When La2OTe2 (Ibam) is calculated with r²SCAN+D3(BJ) (remark: doubtful: it includes the strain energy of another functional's geometry), the enthalpy of formation is -2.57 eV atom⁻¹.